Task: estimate the HSE06 hybrid DFT result for Pb₂SiGe₅ (Cm).
Answer: cell volume V (16 atoms) 425.0 Å³

Task: estimate the HSE06+D3 result for Ca₄Bi₂S₇ (R3̄m).
Answer: cell volume (hexagonal axes) 902.8 Å³ and number of formula units Z 3

Q: What does r2SCAN meta-GGA give for Zn3Hg5Se4Te4 (Cm)?
A: The unit cell volume is 953.9 Å³ and the number of formula units Z is 2.

Q: What does r2SCAN+U give for Lu₂CrF₈ (Cmmm)?
A: The cell volume is 436.5 Å³ and the number of atoms in the cell is 22.

Q: What does DFT (PBE) give for BaTiO₃ (Amm2)?
A: The unit-cell volume is 134.0 Å³ and the number of atoms in the cell is 10.

Task: estimate the DFT (PBEsol) result for CsRbLa₂O₄ (P6̄m2).
Answer: unit cell volume 159.0 Å³, number of atoms in the cell 8 and volume per atom 19.88 Å³

Q: What does r2SCAN meta-GGA give for CaCO₃ (Pnma)?
A: The unit cell volume is 248.2 Å³ and the number of atoms in the cell is 20.

Task: estimate the r2SCAN meta-GGA result for Hf₃As₃Te (I4̄3m).
Answer: volume of the unit cell (Z = 8) 1270 Å³

Task: estimate the PBEsol+U result for GeSiO₄ (Cmmm).
Answer: unit cell volume 103.4 Å³ and number of formula units Z 2

Q: What does DFT (PBEsol) give for MgIr₈ (I4/mmm)?
A: The unit-cell volume (Z = 2) is 255.8 Å³.

Q: What does DFT (PBEsol) give for Cu2HgSnSeS2Te (Cm)?
A: The unit cell volume is 378.3 Å³, the number of atoms in the cell is 16 and the volume per atom is 23.65 Å³.

Task: estimate the SevenNet-0 (machine-learned potential) result for WMo (Cmmm).
Answer: unit cell volume (4 atoms) 64.47 Å³

Q: What does r2SCAN meta-GGA give for Y₃Pd₂Ga₉ (Immm)?
A: The unit cell volume is 502.9 Å³ and the number of atoms in the cell is 28.

Task: estimate the r2SCAN meta-GGA result for Pd₅Pt₆Ag (Immm).
Answer: unit cell volume 365.5 Å³ and number of formula units Z 2

Q: What does r2SCAN+rVV10 give for Sc2InCl5F2 (C2/m)?
A: The unit cell volume (40 atoms) is 974.4 Å³.

Q: What does PET-OMat-S (machine-learned potential) give for Ba₂Ga₃Sn (Pmm2)?
A: The volume of the conventional unit cell is 186.6 Å³, the number of formula units Z is 1 and the volume per atom is 31.10 Å³.

Q: What does DFT (PBEsol) give for HfSe₂ (Fm3̄m)?
A: The unit cell volume is 270.6 Å³, the number of atoms in the cell is 12 and the volume per atom is 22.55 Å³.

Task: estimate the PET-MAD-S 1.6 (machine-learned potential) result for PdCuSn₂ (Pmma).
Answer: conventional cell volume 156.2 Å³, number of formula units Z 2 and volume per atom 19.52 Å³

Task: estimate the DFT (PBEsol) result for Hf₃OsCu₂ (P3̄m1).
Answer: volume of the unit cell (6 atoms) 99.30 Å³

Task: estimate the r2SCAN meta-GGA result for Rb₄InHf₂ZrSbO₁₂ (P3m1).
Answer: volume of the unit cell 300.3 Å³, number of formula units Z 1 and volume per atom 14.30 Å³

Q: What does r2SCAN+rVV10 give for Na₂PdP₂O₇ (P1̄)?
A: The unit cell volume is 167.6 Å³ and the number of formula units Z is 1.

Task: estimate the r2SCAN meta-GGA result for Cd₅SSe₄ (I4/m).
Answer: cell volume 450.1 Å³ and number of formula units Z 2

Task: estimate the r2SCAN meta-GGA result for BaZn2 (Imma).
Answer: unit-cell volume (Z = 4) 309.2 Å³

Q: What does r2SCAN+rVV10 give for CuGa₂AsSe₂ (I4̄m2)?
A: The cell volume V is 262.4 Å³ and the number of formula units Z is 2.

Q: What does r2SCAN meta-GGA give for Re₂P (Pnma)?
A: The cell volume (12 atoms) is 163.7 Å³ and the volume per atom is 13.64 Å³.

Q: What does r2SCAN+rVV10 give for GeS (P2₁/c)?
A: The cell volume is 344.0 Å³ and the number of atoms in the cell is 16.

Task: estimate the DFT (PBE) result for MoGa₄ (Immm).
Answer: volume of the unit cell 177.7 Å³, number of formula units Z 2 and volume per atom 17.77 Å³

Q: What does MACE-MPA-0 (machine-learned potential) give for scheelite-type NaReO₄?
A: The volume of the conventional unit cell (24 atoms) is 368.1 Å³.

Q: What does PET-OMat-S (machine-learned potential) give for Mg₅S₃Se₂ (R3m)?
A: The unit-cell volume (hexagonal axes) is 738.0 Å³ and the number of atoms in the cell is 30.

Q: What does SevenNet-l3i5+D3(BJ) (machine-learned potential) give for CsLiTeBr5Cl (P1)?
A: The conventional cell volume is 331.2 Å³, the number of atoms in the cell is 9 and the volume per atom is 36.80 Å³.

Task: estimate the DFT (PBEsol) result for WO3 (P4/nmm).
Answer: unit cell volume 109.9 Å³ and number of formula units Z 2

Q: What does rVV10 give for Sn₂ZrSe₆ (R3̄)?
A: The unit-cell volume (hexagonal axes) is 728.7 Å³ and the number of atoms in the cell is 27.